First-principles data

1. Zn(10-10) contact to SnSe monolayer: r²SCAN+rVV10 sheet-induced vacuum level shift -0.204 eV